DFT results

Compound	Method	Remark	Electronic contribution to the dielectric constant	ε_s
amorphous Ge25As14Se55Te6	r²SCAN+rVV10	a learned potential made the glass	8.09	12.1